DFT results

| compound | space group | method | result |
|---|---|---|---|
| La3Pd4Si2 | C2/m | r2SCAN meta-GGA | average Bader charge of La 1.60 e; average Bader charge of Pd -1.05 e; average Bader charge of Si -0.30 e |
| Ni4Rh5 | I4/mmm | r2SCAN meta-GGA | average Bader charge of Ni 0.15 e; average Bader charge of Rh -0.12 e |
| PbAmF7 | No. 4 | r2SCAN meta-GGA | average Bader charge of Pb 2.51 e; average Bader charge of Am 2.43 e; average Bader charge of F -0.71 e |
| V4Rh5Pt4 | No. 87 | r2SCAN meta-GGA | average Bader charge of V 1.30 e; average Bader charge of Rh -0.45 e; average Bader charge of Pt -0.74 e |
| Sr2Rh4AgSb3 | No. 115 | r2SCAN meta-GGA | average Bader charge of Sr 1.42 e; average Bader charge of Rh -0.69 e; average Bader charge of Ag -0.14 e; average Bader charge of Sb 0.03 e |
| YAgGa3 | No. 107 | r2SCAN meta-GGA | average Bader charge of Y 1.68 e; average Bader charge of Ag -0.88 e; average Bader charge of Ga -0.27 e |
| CaCu2Al2 | No. 139 | r2SCAN meta-GGA | average Bader charge of Ca 1.41 e; average Bader charge of Cu -1.43 e; average Bader charge of Al 0.72 e |
| Sc8OsAg2 | No. 12 | r2SCAN meta-GGA | average Bader charge of Sc 1.29 e; average Bader charge of Os -4.27 e; average Bader charge of Ag -3.01 e |
| Na3Sc2InSe6 | No. 12 | r2SCAN meta-GGA | average Bader charge of Na 0.86 e; average Bader charge of Sc 1.83 e; average Bader charge of In 1.29 e; average Bader charge of Se -1.26 e |
| KAu2PuBr8 | P-1 | r²SCAN+rVV10 | average Bader charge of K 0.84 e; average Bader charge of Au 0.31 e; average Bader charge of Pu 2.05 e; average Bader charge of Br -0.44 e |
| Sr2MnSnCl8 | No. 10 | r²SCAN+U+rVV10 | average Bader charge of Sr 1.63 e; average Bader charge of Mn 1.48 e; average Bader charge of Sn 1.38 e; average Bader charge of Cl -0.76 e |
| CaRu2Ga2B | No. 123 | r2SCAN meta-GGA | average Bader charge of Ca 1.42 e; average Bader charge of Ru -0.52 e; average Bader charge of Ga -0.02 e; average Bader charge of B -0.35 e |